Computed values

Task: estimate the SevenNet-l3i5+D3(BJ) (machine-learned potential) result for hafnium tin oxide (HfSnO$_{4}$) [P2$_{1}$/c, monoclinic].
Answer: unit-cell volume 150.0 Å³, number of formula units Z 2 and volume per atom 12.50 Å³

Task: estimate the r2SCAN result for La2RuAgN [P4/mmm].
Answer: unit cell volume 107.7 Å³ and number of formula units Z 1

Task: estimate the PBEsol result for V3Al [Cmmm].
Answer: unit cell volume (8 atoms) 107.7 Å³

Task: estimate the PBEsol result for TiPtIn intermetallic [P6$_{3}$/mmc, hexagonal].
Answer: conventional cell volume 101.8 Å³ and number of formula units Z 2

Task: estimate the r2SCAN+rVV10 result for BaCrS2 [P4/nmm].
Answer: unit-cell volume (Z = 2) 191.9 Å³

Q: What does r2SCAN+rVV10 give for HfTaCSb [P6$_{3}$mc, hexagonal]?
A: The cell volume V (8 atoms) is 131.4 Å³.

Task: estimate the PBEsol result for Pb$_{3}$SiGe$_{4}$ [P$\bar{4}$3m, cubic].
Answer: conventional cell volume 228.4 Å³ and number of atoms in the cell 8

Task: estimate the HSE06 result for Ga$_{2}$GeS [I$\bar{4}$2d, tetragonal].
Answer: conventional cell volume (Z = 4) 356.8 Å³

Task: estimate the r2SCAN result for Gd$_{6}$Y$_{6}$Al$_{16}$Si$_{3}$O$_{48}$ [R3, rhombohedral].
Answer: unit cell volume (hexagonal axes, Z = 3) 2631 Å³

Task: estimate the r2SCAN result for copper lead fluoride (CuPbF$_{6}$) [R$\bar{3}$, rhombohedral].
Answer: cell volume (hexagonal axes) 332.9 Å³, number of formula units Z 3 and volume per atom 13.87 Å³

Q: What does PBE+D3(BJ) give for NbWSe4 [Pmn21]?
A: The conventional cell volume (12 atoms) is 246.0 Å³.

Task: estimate the PBEsol result for LaRh2InSn [I4mm].
Answer: conventional cell volume 216.2 Å³ and number of formula units Z 2

Task: estimate the PBE0 result for cesium zinc chloride (Cs$_{2}$ZnCl$_{4}$) [I4/mmm, tetragonal].
Answer: volume of the unit cell 444.0 Å³ and number of formula units Z 2

Q: What does PBEsol give for HfSeBr2 [R3m] (remark: doubtful: it relaxed to a cell whose proportions differ from the given one's by over 8%)?
A: The unit cell volume (hexagonal axes) is 343.6 Å³ and the number of atoms in the cell is 12.

Q: What does r2SCAN give for CaLaMgSbO$_{6}$ [P2$_{1}$, monoclinic]?
A: The unit-cell volume is 246.4 Å³, the number of atoms in the cell is 20 and the volume per atom is 12.32 Å³.

Task: estimate the r2SCAN+rVV10 result for MgAl$_{2}$BiSbTe [P3m1, trigonal].
Answer: unit-cell volume 188.1 Å³ and number of atoms in the cell 6